MnRu2Zn in P4/mmm; r2SCAN; imaginary part of the dielectric constant due to interband transitions at 0.5 eV: 52; imaginary part of the dielectric constant due to interband transitions at 0.75 eV: 58; imaginary part of the dielectric constant due to interband transitions at 1 eV: 50; imaginary part of the dielectric constant due to interband transitions at 1.25 eV: 53; imaginary part of the dielectric constant due to interband transitions at 1.5 eV: 41; imaginary part of the dielectric constant due to interband transitions at 2 eV: 25
Ca2InSn2 in P4/mbm; r2SCAN; imaginary part of the dielectric constant due to interband transitions at 3 eV: 12; imaginary part of the dielectric constant due to interband transitions at 5 eV: 6.5
Nb2Cu3Zn in P63/mmc; r2SCAN; imaginary part of the dielectric constant due to interband transitions at 0.5 eV: 70; imaginary part of the dielectric constant due to interband transitions at 0.75 eV: 52; imaginary part of the dielectric constant due to interband transitions at 1 eV: 43; imaginary part of the dielectric constant due to interband transitions at 1.25 eV: 40; imaginary part of the dielectric constant due to interband transitions at 1.5 eV: 36; imaginary part of the dielectric constant due to interband transitions at 2 eV: 29
TaNb2Sn in Ama2; r2SCAN; imaginary part of the dielectric constant due to interband transitions at 0.5 eV: 75; imaginary part of the dielectric constant due to interband transitions at 0.75 eV: 47; imaginary part of the dielectric constant due to interband transitions at 1 eV: 30; imaginary part of the dielectric constant due to interband transitions at 1.25 eV: 32; imaginary part of the dielectric constant due to interband transitions at 1.5 eV: 32; imaginary part of the dielectric constant due to interband transitions at 2 eV: 25
Sc2FeIr5B2 in P4/mbm; r2SCAN; imaginary part of the dielectric constant due to interband transitions at 3 eV: 20; imaginary part of the dielectric constant due to interband transitions at 5 eV: 12
PdRhTe3 in Cmc21; r2SCAN; imaginary part of the dielectric constant due to interband transitions at 0.5 eV: 46; imaginary part of the dielectric constant due to interband transitions at 0.75 eV: 32; imaginary part of the dielectric constant due to interband transitions at 1 eV: 29; imaginary part of the dielectric constant due to interband transitions at 1.25 eV: 26; imaginary part of the dielectric constant due to interband transitions at 1.5 eV: 20; imaginary part of the dielectric constant due to interband transitions at 2 eV: 18
Sc2Pt4GaAl in P-3m1; r2SCAN; imaginary part of the dielectric constant due to interband transitions at 0.5 eV: 64; imaginary part of the dielectric constant due to interband transitions at 0.75 eV: 46; imaginary part of the dielectric constant due to interband transitions at 1 eV: 35; imaginary part of the dielectric constant due to interband transitions at 1.25 eV: 17; imaginary part of the dielectric constant due to interband transitions at 1.5 eV: 11; imaginary part of the dielectric constant due to interband transitions at 2 eV: 14
Ca4Zn3Al in R-3m; r2SCAN; imaginary part of the dielectric constant due to interband transitions at 3 eV: 6.4; imaginary part of the dielectric constant due to interband transitions at 5 eV: 4.0
Y2Rh9B6 in P6/mmm; r2SCAN; imaginary part of the dielectric constant due to interband transitions at 0.5 eV: 41; imaginary part of the dielectric constant due to interband transitions at 0.75 eV: 28; imaginary part of the dielectric constant due to interband transitions at 1 eV: 22; imaginary part of the dielectric constant due to interband transitions at 1.25 eV: 17; imaginary part of the dielectric constant due to interband transitions at 1.5 eV: 22; imaginary part of the dielectric constant due to interband transitions at 2 eV: 18
ScNi9Zn2 in P4/mmm; r2SCAN; imaginary part of the dielectric constant due to interband transitions at 0.5 eV: 71; imaginary part of the dielectric constant due to interband transitions at 0.75 eV: 66; imaginary part of the dielectric constant due to interband transitions at 1 eV: 52; imaginary part of the dielectric constant due to interband transitions at 1.25 eV: 41; imaginary part of the dielectric constant due to interband transitions at 1.5 eV: 35; imaginary part of the dielectric constant due to interband transitions at 2 eV: 22
YSc2Ga9 in P4/mmm; r2SCAN; imaginary part of the dielectric constant due to interband transitions at 3 eV: 14; imaginary part of the dielectric constant due to interband transitions at 5 eV: 8.8
NbMnGe in P-62m; r2SCAN; imaginary part of the dielectric constant due to interband transitions at 0.5 eV: 45; imaginary part of the dielectric constant due to interband transitions at 0.75 eV: 36; imaginary part of the dielectric constant due to interband transitions at 1 eV: 36; imaginary part of the dielectric constant due to interband transitions at 1.25 eV: 33; imaginary part of the dielectric constant due to interband transitions at 1.5 eV: 29; imaginary part of the dielectric constant due to interband transitions at 2 eV: 19